First-principles data

At the r²SCAN shifted to the HSE06 gap level, CaHg2TeO6 (space group R-3) shows a static index of refraction (electronic only) of 2.10, an electronic part of the relative permittivity (ε_el) of 4.41, a RI at 589 nm of 2.18, a double refraction at long wavelengths of 0.132, a birefringence (λ = 589 nm) of 0.157 and a threshold energy for direct absorption of 1 per micrometer of 3.14 eV. According to r²SCAN, MoMgRa2O6 (space group Fm-3m, cubic) (for T = 300 K) has a 50% thermal conductivity accumulation frequency at 100 nm grain size of 70 1/cm and a 90% thermal conductivity accumulation frequency at 100 nm grain size of 314 1/cm. According to CHGNet 0.3.0+D3(BJ) (machine-learned potential), a 2D form of GaInSSe2 (bilayer, 180° twist, Se on top of Ga) has a binding energy per unit area between the two layers of 0.380 J/m2. At the vdW-DF3-opt2 level, ordered Cd0.2Zn0.8S0.8Se0.2 (space group R3m, rhombohedral) (remark: doubtful: it includes the strain energy of another functional's geometry) shows a heat of formation of -0.78 eV/atom.